## ScZr2ZnN in P4/mmm
LDA results
unit cell volume (Z = 1): 81.72 Å³

## Hf3N4 in Fd-3m
SevenNet-l3i5+D3(BJ) (machine-learned potential) results
unit cell volume (Z = 8): 732.3 Å³
volume per atom: 13.08 Å³